Simulation summary

We ran DFT (r2SCAN) on calcium zinc germanide (Ca3Zn4Ge4) (space group Immm, no. 71) and found that its ωp is 2.37 eV, its Fermi-surface rms average of vF is 5.20 ×10⁵ m/s, its product of electrical resistivity ρ and carrier mean free path λ is 50.1 ×10⁻¹⁶ Ω m², its minimum plasma frequency is 1.33 eV, its maximum plasma frequency is 3.32 eV and its product of resistivity and electron mean free path along the most favourable axis is 28.3 ×10⁻¹⁶ Ω m².
We ran r2SCAN+rVV10 on Cs2YPuS4 (space group P2/m) and found that its energy above hull (E_hull) is 3 meV per atom, its E_coh is 4.80 eV atom⁻¹, its density is 5.13 g cm⁻³ and its formation energy with SOC is -2.056 eV atom⁻¹.